Computed values

formula; space group; case; experimental value; functional; remark; result
TaVSe5; Pm; +2% biaxial strain in the (001) plane; -; PBE+D3(BJ); doubtful: the gap is so narrow that the bands may be inverted; hole effective mass (harmonic mean over directions) 1.465 m_e
T2-MgAl2C2; P-3m1; +2% uniaxial strain along [11-20]; -; DFT (PBEsol); doubtful; hole effective mass (harmonic mean over directions) 0.607 m_e
zinc-blende GaAs; -; -; hole mass = 0.47 m_e; DFT-LDA; -; hole effective mass (harmonic mean over directions) 0.068 m_e
SnCSi₂O₈; C2; -2.25% biaxial strain in the (001) plane; -; DFT (PBEsol); doubtful; hole effective mass (harmonic mean over directions) 3.388 m_e
rock-salt MgSe; Fm-3m; -; -; DFT (PBE); -; hole effective mass (harmonic mean over directions) 0.355 m_e
B1 PbSe; -; +4.5% uniaxial strain along [001]; unstrained PbSe (Fm-3m): hole mass = 0.34 m_e (300 K); DFT (PBEsol); doubtful: the gap is so narrow that the bands may be inverted; hole effective mass (harmonic mean over directions) 0.104 m_e
As₂S₃; Pnma; -; -; DFT-LDA; doubtful; hole effective mass (harmonic mean over directions) 0.996 m_e
HgZn₂SSe₂; I4̄m2; -; -; DFT (PBE); -; "hole effective mass (harmonic mean over directions) 0.126 m_e; VRH shear modulus G 22.51 GPa; Young's modulus (Voigt–Reuss–Hill average) 59.48 GPa; elastic stiffness constant C11 90.83 GPa; elastic stiffness constant C12 27.71 GPa"
GaBP₂; P4̄m2; -; -; DFT (PBE); -; hole effective mass (harmonic mean over directions) 0.245 m_e
Ca₂H₃PO₆; P6̄2m; +3.6% uniaxial strain along [0001], other dimensions held; -; r2SCAN meta-GGA; doubtful; hole effective mass (harmonic mean over directions) 4.637 m_e
Cd₂HgS₃; P3m1; +1% biaxial strain in the (0001) plane; -; DFT (PBEsol); -; "hole effective mass (harmonic mean over directions) 0.137 m_e; elastic strain energy 1.403 meV per atom; mean in-plane normal stress in the tension-positive convention 0.998 GPa"
defect chalcopyrite CdAl₂S₄; I4̄; at 2 GPa; -; DFT (PBE); doubtful; hole effective mass (harmonic mean over directions) 2.059 m_e
Ge2STe; R3m; +1.5% biaxial strain in the (0001) plane, other dimensions held; -; DFT-LDA; -; "hole effective mass (harmonic mean over directions) 0.128 m_e; elastic strain energy 4.591 meV per atom; mean in-plane normal stress in the tension-positive convention 2.140 GPa"
akimotoite (MgSiO₃); R3̄; -; -; DFT-LDA; doubtful; hole effective mass (harmonic mean over directions) 2.169 m_e
CuTaO₃; Cmcm; -; -; PBE+U; doubtful; hole effective mass (harmonic mean over directions) 1.494 m_e
YScGa₂N₄; R3m; -; -; optB88-vdW; -; hole effective mass (harmonic mean over directions) 0.525 m_e
ordered ZnTe₀.₂₅Se₀.₇₅; P4̄3m; -; -; DFT (PBEsol); -; "hole effective mass (harmonic mean over directions) 0.196 m_e; VRH shear modulus G 27.51 GPa; Young's modulus (Voigt–Reuss–Hill average) 71.71 GPa; ω_max(Γ) of the simulation cell 205.3 cm-1; ZnSe–ZnTe mixing energy (F4̄3m endmembers as reference) 17.71 meV per atom; polycrystalline Poisson's ratio ν (Hill average) 0.303"
HfSiO4; I41/amd; -; -; DFT (PBE); -; hole effective mass (harmonic mean over directions) 2.409 m_e
PbFCl-type SrFCl; -; -; -; AM05; -; hole effective mass (harmonic mean over directions) 1.473 m_e
rock-salt CaSe; Fm3̄m; at 2 GPa; -; DFT (PBEsol); -; "hole effective mass (harmonic mean over directions) 0.365 m_e; VRH shear modulus G 37.65 GPa; Young's modulus (Voigt–Reuss–Hill average) 93.52 GPa; elastic stiffness constant C11 139.5 GPa; elastic stiffness constant C12 20.85 GPa"
ordered Cd₀.₇₅Zn₀.₂₅S; P4̄m2; -; -; r2SCAN+D3(BJ); -; hole effective mass (harmonic mean over directions) 0.364 m_e
ordered InSe₀.₇₅S₀.₂₅; Cm; -3% biaxial strain in the (100) plane; -; PBE+D3(BJ); -; "hole effective mass (harmonic mean over directions) 0.251 m_e; elastic strain energy 13.51 meV per atom; mean in-plane normal stress in the tension-positive convention -2.623 GPa"
Na2Te; Fm-3m; at 4 GPa; -; r2SCAN+D3(BJ); doubtful; hole effective mass (harmonic mean over directions) 0.698 m_e
hexagonal La₂O₂S; P3̄m1; -; -; PBE+D3(BJ); -; hole effective mass (harmonic mean over directions) 1.661 m_e
cubic CdTe; -; -1.2% biaxial strain in the (001) plane; unstrained CdTe (zincblende, F-43m): hole mass = 0.75 m_e; PBE+D3(BJ)+SOC; -; hole effective mass (harmonic mean over directions) 0.094 m_e
CaZn₂As₂; P3̄m1; -; -; DFT (PBE); -; hole effective mass (harmonic mean over directions) 0.137 m_e
PbZnS₂; P4̄m2; -; -; GLLB-SC; -; hole effective mass (harmonic mean over directions) 0.639 m_e
rock-salt MgS; Fm-3m; at 5 GPa; -; DFT (PBEsol); -; "hole effective mass (harmonic mean over directions) 0.486 m_e; VRH shear modulus G 64.15 GPa; Young's modulus (Voigt–Reuss–Hill average) 158.3 GPa; elastic stiffness constant C11 199.6 GPa; elastic stiffness constant C12 48.75 GPa"
CaZn₂P₂; P3̄m1; -1% uniaxial strain along [0001]; -; BLYP; -; "hole effective mass (harmonic mean over directions) 0.227 m_e; elastic strain energy 0.726 meV per atom; σ_uniaxial (tensile > 0) -1.142 GPa"
tetragonal PbTiO₃; P4mm; -; -; DFT (PBEsol); -; hole effective mass (harmonic mean over directions) 0.477 m_e
Ga₂InP₃; P3m1; -; -; DFT (PBE); -; hole effective mass (harmonic mean over directions) 0.172 m_e
NaNbO₃; R3m; +2.25% shear strain between [1-100] and [11-20]; -; DFT (PBEsol); doubtful; hole effective mass (harmonic mean over directions) 1.613 m_e